Computed values

Within HSE06+SOC, hole transport in CaGeSe2 (Pm, no. 6) is found to have a Seebeck coefficient at 900 K (doping 1e+18 per cm³) of 587 μV/K, a Seebeck coefficient at 900 K (doping 1e+19 per cm³) of 397 μV/K, a Seebeck coefficient at 900 K (doping 1e+20 per cm³) of 225 μV/K and a Seebeck coefficient at 900 K (doping 1e+21 per cm³) of 97 μV/K.

HgAg3K3Br8 (R-3m, no. 166) was studied in r2SCAN+rVV10, where its energy above hull equals 41 meV/atom, its cohesive energy equals 2.70 eV/atom, its density equals 4.74 g/cm³ and its formation energy with spin-orbit coupling equals -1.037 eV/atom.

Pd2Ge(10-10) with a Pt(111) overlayer, lattice match 2 was studied in r2SCAN+rVV10, where its work of separation equals 3.58 J/m², its shortest distance across equals 2.43 Å and its contact potential equals 1.10 eV.

Within r²SCAN, Sc2PdAu (Fm-3m) is found to have a volume of 18.6 Å³ per atom.

Within PBEsol+SOC, FeTi3O6 (Cmc2_1, no. 36) is found to have a largest spin moment on one atom of 2.883 μB and a largest orbital moment on one atom, in size of 0.067 μB.

CrReO4 (C2/m) was studied in HSE, where its calculated band gap equals 0.98 eV.

Within r2SCAN+rVV10, Bi2Te3(0001) with a Sb2S3(100) overlayer is found to have a work of separation of 0.222 J/m², a shortest distance across of 3.62 Å and an interface dipole of 0.0588 eV.

Within r²SCAN, HfIr6Ga5 (Immm) is found to have a states at the Fermi level of 0.26 per eV per atom.

A two-dimensional (2D) nanosheet of SnS2 (under an in-plane biaxial strain of +2.4%) was studied in HSE06@PBE, where its ionization potential equals 7.52 eV.

Bi4Au4Sr3 (Immm, no. 71) was studied in r2SCAN+rVV10, where its states at the Fermi level equals 0.25 per eV per atom.

UCs2I5Br (Cm, no. 8) was studied in r2SCAN+U, where its sizes of spin moments (with spin-orbit coupling, U) equals 1.89 μB.

Within HSE, a vacancy on the As sublattice in Ga5As3S3 (Pmm2, no. 25) (Wyckoff position 1c at (0.5, 0, 0.26)) (remark: further charges may be stable) is found to have a transition level above valence band (+1/-1) of 0.77 eV, a transition level below conduction band (+1/-1) of 0.94 eV, a transition level above valence band (-1/-3) of 1.48 eV and a transition level below conduction band (-1/-3) of 0.24 eV.

Within r²SCAN, GaTa3B2 (P6_3/mmc, no. 194) is found to have a field gradient Vzz (Ga) of -12.9 ×10²¹ V/m², a field gradient's asymmetry (Ga) of 0.00, a quadrupole coupling size (Ga) of 53.4 MHz, a highest NQR line (Ga) of 26.7 MHz, a field gradient Vzz (B) of 0.22 ×10²¹ V/m² and a field gradient's asymmetry (B) of 0.00.

Within HSE06+SOC, hole transport in In2Te5 (I4/m, no. 87) is found to have a Seebeck coefficient at 300 K (doping 1e+18 per cm³) of 596 μV/K, a Seebeck coefficient at 300 K (doping 1e+19 per cm³) of 399 μV/K, a Seebeck coefficient at 300 K (doping 1e+20 per cm³) of 211 μV/K and a Seebeck coefficient at 300 K (doping 1e+21 per cm³) of 57 μV/K.

V3CoBe3B2 (P-62m) (spin-orbit: if heavy) was studied in anisotropic Eliashberg theory in r2SCAN, where its superconducting temperature by anisotropic Eliashberg theory in r2SCAN, with any correction for spin-orbit coupling equals 8.8 K.

the Ir(111)–Hf-terminated SrHfO3(101) interface was studied in r2SCAN+rVV10 (remark: this method failed a lab check: a work of adhesion's change between two substrates), where its work of separation equals 1.55 J/m², its work of adhesion (at most twice the metal's surface energy) equals 1.55 J/m² and its contact angle equals 118 degrees.